First-principles data

We ran r²SCAN on Cr₄GeSe₈ (space group F-43m) and found that its heat capacity at 50 K and constant volume is 87 J/(mol K), its heat capacity at 100 K and constant volume is 199 J/(mol K), its heat capacity at 200 K and constant volume is 281 J/(mol K), its heat capacity at 298 K and constant volume is 303 J/(mol K), its heat capacity at 600 K and constant volume is 318 J/(mol K) and its heat capacity at 1000 K and constant volume is 322 J/(mol K).

When Fe₂MnAl (space group I4mm) is calculated with r²SCAN, the heat capacity at 50 K and constant volume is 15.6 J/(mol K), the heat capacity at 100 K and constant volume is 50.0 J/(mol K), the heat capacity at 200 K and constant volume is 80.8 J/(mol K), the heat capacity at 298 K and constant volume is 90.4 J/(mol K), the heat capacity at 600 K and constant volume is 97.2 J/(mol K) and the heat capacity at 1000 K and constant volume is 98.8 J/(mol K).

When CrC (space group Cmcm) (at the lattice parameters of CrB) is calculated with PBEsol+DMFT, the linear specific heat coefficient γ is 4.994 mJ/(mol K²).

When Cu3VTe3Se (space group R3m) is calculated with r²SCAN, the heat capacity at 50 K and constant volume is 70.4 J/(mol K), the heat capacity at 100 K and constant volume is 134.4 J/(mol K), the heat capacity at 200 K and constant volume is 177.6 J/(mol K), the heat capacity at 298 K and constant volume is 188.8 J/(mol K), the heat capacity at 600 K and constant volume is 196.8 J/(mol K) and the heat capacity at 1000 K and constant volume is 198.4 J/(mol K).

We ran r²SCAN on Ca₂Pd₃GaGe₄ (space group P-4m2) and found that its convex hull distance ΔE_hull is 44 meV per atom, its crystal binding energy relative to isolated atoms is 4.11 eV atom⁻¹, its DOS at EF is 0.41 per eV per atom, its band value of the electronic specific heat coefficient is 9.7 mJ/(mol K²) and its density ρ is 6.68 g/cm3.

When TaRu₅ (space group P-62m) is calculated with PBEsol+DMFT, the linear specific heat coefficient γ is 18.384 mJ/(mol K²).

When Cr₂Mn₃C₂ (space group C2/c) is calculated with r²SCAN, the convex hull distance ΔE_hull is 98 meV per atom, the crystal binding energy relative to isolated atoms is 4.51 eV atom⁻¹, the DOS at EF is 0.33 per eV per atom, the band value of the electronic specific heat coefficient is 5.39 mJ/(mol K²) and the density ρ is 6.80 g/cm3.

When Ba₂YSe₃ (space group C2/m) is calculated with r²SCAN+rVV10, the convex hull distance ΔE_hull is 34 meV per atom, the crystal binding energy relative to isolated atoms is 5.06 eV atom⁻¹, the DOS at EF is 0.32 per eV per atom, the band value of the electronic specific heat coefficient is 4.50 mJ/(mol K²) and the density ρ is 5.39 g/cm3.

We ran r²SCAN, harmonic on ScPt₅Ge (space group P4/mmm) and found that its band-edge frequency ratio f_upper/f_lower of the first phononic bandgap calculated with r2SCAN (1 if no gap exists) is 1.1, its r2SCAN-calculated energy of zero-point motion is 27.1 meV per atom and its S_vib(298 K, r2SCAN) is 256.2 J/(mol K).

We ran PBEsol+DMFT on W₂Nb (space group Cmmm) and found that its linear specific heat coefficient γ is 3.195 mJ/(mol K²).

We ran r²SCAN, quasi-harmonic to first order, at constant pressure, with the electrons' part, if any on SiOS (space group I-43m) and found that its r2SCAN-calculated heat capacity Cp at room temperature is 52.8 J/(mol K).

We ran r²SCAN, harmonic on Sc₃Ni₂Os₄ (space group I4₁/amd) and found that its band-edge frequency ratio f_upper/f_lower of the first phononic bandgap calculated with r2SCAN (1 if no gap exists) is 1.02, its r2SCAN-calculated energy of zero-point motion is 31.0 meV per atom and its S_vib(298 K, r2SCAN) is 297.9 J/(mol K).

We ran a learned potential, harmonic, at constant volume, without any electrons' part, on a structure that the potential relaxed and DFT didn't on (SF₃)(BF₄) (space group R3m) and found that its harmonic vibrational heat capacity at T = 298 K using a machine-learning force field (MLFF) is 153.9 J/(mol K).

When Li2ZnSiO4 (space group Pmn21) is calculated with r²SCAN, the heat capacity at 50 K and constant volume is 12.0 J/(mol K), the heat capacity at 100 K and constant volume is 40.8 J/(mol K), the heat capacity at 200 K and constant volume is 98.4 J/(mol K), the heat capacity at 298 K and constant volume is 134.4 J/(mol K), the heat capacity at 600 K and constant volume is 177.6 J/(mol K) and the heat capacity at 1000 K and constant volume is 191.2 J/(mol K).

When RbAu₄In₂ (space group I4/mcm) is calculated with r²SCAN, the convex hull distance ΔE_hull is 2 meV per atom, the crystal binding energy relative to isolated atoms is 3.06 eV atom⁻¹, the DOS at EF is 0.28 per eV per atom, the band value of the electronic specific heat coefficient is 4.55 mJ/(mol K²), the density ρ is 11.05 g/cm3 and the heat of formation with spin-orbit effects included is -0.310 eV atom⁻¹.

We ran r²SCAN on Pd₅PbSi (space group P4/mmm) and found that its convex hull distance ΔE_hull is 0.0 meV per atom, its crystal binding energy relative to isolated atoms is 4.50 eV atom⁻¹, its DOS at EF is 0.15 per eV per atom, its band value of the electronic specific heat coefficient is 2.38 mJ/(mol K²), its density ρ is 11.27 g/cm3 and its heat of formation with spin-orbit effects included is -0.485 eV atom⁻¹.

When Hf₂NbIn (space group Cmmm) is calculated with PBEsol+DMFT, the linear specific heat coefficient γ is 8.880 mJ/(mol K²).

When NbAuB (space group P-62m) (at the lattice parameters of NbNiB) is calculated with PBEsol+DMFT, the linear specific heat coefficient γ is 3.369 mJ/(mol K²).

We ran r²SCAN on Zn-alloyed Au₅Sn (Zn site fraction 2/4 on the Sn sublattice) and found that its (V_compound − V_elements)/V_elements is -2.23 %, its ΔHf is -0.0496 eV/atom and its formation energy relative to competing phases is 0.033 eV/atom.

When FeIr₃ (space group Cmcm) is calculated with PBEsol+DMFT, the linear specific heat coefficient γ is 17.800 mJ/(mol K²).

We ran r²SCAN on MgWRu₂ (space group Fm-3m) and found that its convex hull distance ΔE_hull is 0.0 meV per atom, its crystal binding energy relative to isolated atoms is 5.74 eV atom⁻¹, its DOS at EF is 0.10 per eV per atom, its band value of the electronic specific heat coefficient is 0.96 mJ/(mol K²), its density ρ is 11.74 g/cm3 and its heat of formation with spin-orbit effects included is -0.171 eV atom⁻¹.

When Ti₄GeSi₇ (space group P-1) is calculated with r²SCAN, the vibrational entropy at 50 K is 6 J/(mol K), the vibrational entropy at 100 K is 44 J/(mol K), the vibrational entropy at 200 K is 155 J/(mol K), the vibrational entropy at 298 K is 250 J/(mol K), the vibrational entropy at 600 K is 442 J/(mol K) and the vibrational entropy at 1000 K is 590 J/(mol K).

We ran r²SCAN on Sr₂SnS₃F₂ (space group Pnma) and found that its heat capacity at 50 K and constant volume is 50.4 J/(mol K), its heat capacity at 100 K and constant volume is 113.6 J/(mol K), its heat capacity at 200 K and constant volume is 166.4 J/(mol K), its heat capacity at 298 K and constant volume is 183.2 J/(mol K), its heat capacity at 600 K and constant volume is 195.2 J/(mol K) and its heat capacity at 1000 K and constant volume is 197.6 J/(mol K).

When Au4Ga4Sn3 (space group Immm) is calculated with r²SCAN, the convex hull distance ΔE_hull is 101 meV per atom, the crystal binding energy relative to isolated atoms is 3.24 eV atom⁻¹, the DOS at EF is 0.39 per eV per atom, the band value of the electronic specific heat coefficient is 10.1 mJ/(mol K²), the density ρ is 10.6 g/cm3 and the heat of formation with spin-orbit effects included is -0.088 eV atom⁻¹.

When V₄AuAsN₂(11-20) (space group P-6m2) (film thickness 4.5 Å) is calculated with PBEsol+DMFT, the linear specific heat coefficient γ is 25.056 mJ/(mol K²).

When LaCoC₂ (space group Cc) is calculated with r²SCAN, the heat capacity at 50 K and constant volume is 14.4 J/(mol K), the heat capacity at 100 K and constant volume is 35.6 J/(mol K), the heat capacity at 200 K and constant volume is 62.0 J/(mol K), the heat capacity at 298 K and constant volume is 75.2 J/(mol K), the heat capacity at 600 K and constant volume is 90.4 J/(mol K) and the heat capacity at 1000 K and constant volume is 96.0 J/(mol K).

When Y₃Al₄ (space group Immm) is calculated with r²SCAN, the convex hull distance ΔE_hull is 26 meV per atom, the crystal binding energy relative to isolated atoms is 4.32 eV atom⁻¹, the DOS at EF is 0.48 per eV per atom, the band value of the electronic specific heat coefficient is 7.98 mJ/(mol K²) and the density ρ is 3.85 g/cm3.

We ran r²SCAN on Zr₆CuAg (space group I4/mmm) and found that its convex hull distance ΔE_hull is 40 meV per atom, its crystal binding energy relative to isolated atoms is 5.16 eV atom⁻¹, its DOS at EF is 0.61 per eV per atom, its band value of the electronic specific heat coefficient is 11.60 mJ/(mol K²) and its density ρ is 7.11 g/cm3.

We ran r²SCAN on Ti3SnCN (space group P-3m1) and found that its convex hull distance ΔE_hull is 38 meV per atom, its crystal binding energy relative to isolated atoms is 6.10 eV atom⁻¹, its DOS at EF is 0.46 per eV per atom, its band value of the electronic specific heat coefficient is 6.54 mJ/(mol K²), its density ρ is 6.16 g/cm3 and its heat of formation with spin-orbit effects included is -1.144 eV atom⁻¹.

When CsK₂PdF₅ (space group P4/mbm) is calculated with r²SCAN, the vibrational entropy at 50 K is 41.4 J/(mol K), the vibrational entropy at 100 K is 115.2 J/(mol K), the vibrational entropy at 200 K is 228.6 J/(mol K), the vibrational entropy at 298 K is 306.9 J/(mol K), the vibrational entropy at 600 K is 455.4 J/(mol K) and the vibrational entropy at 1000 K is 567.9 J/(mol K).

When Zr5GaBi3 (space group P63/mcm) is calculated with r²SCAN, the convex hull distance ΔE_hull is 0.0 meV per atom, the crystal binding energy relative to isolated atoms is 4.82 eV atom⁻¹, the DOS at EF is 0.40 per eV per atom, the band value of the electronic specific heat coefficient is 8.55 mJ/(mol K²), the density ρ is 9.55 g/cm3 and the heat of formation with spin-orbit effects included is -0.553 eV atom⁻¹.

We ran PBEsol+DMFT on NbVW2 (space group F-43m) and found that its linear specific heat coefficient γ is 9.288 mJ/(mol K²).